crystal	symmetry	functional	specific heat capacity at room temperature [kJ/(kg K)]
ordered ZnTe0.25Se0.75	P-43m, cubic	r2SCAN+rVV10	0.305
chalcopyrite ZnSiP2	-	r2SCAN	0.539
Ca6HfO8	Fm-3m, cubic	r2SCAN	0.572
Ca3Mo2O7	Cc, monoclinic	r2SCAN+U	0.569
alpha-Al2O3	R-3c	r2SCAN	0.786
Gd2MoO6	C2/c	r2SCAN	0.349